compound; symmetry; case; functional; volume [Å³/atom]
ZrSnS3Se; P3m1, #156; -; SCAN+rVV10; 23.7
V0.75Mo0.25P4; C2/c, #15; random alloy; r2SCAN meta-GGA; 16.4